Task: estimate the G0W0@r2SCAN result for Sr2TmNbO6 in Imm2 (gap: G0W0, wavelength: 193, thickness: 500) (remark: 4f levels left out).
Answer: computed G0W0 band gap to which the spectrum is shifted 5.14 eV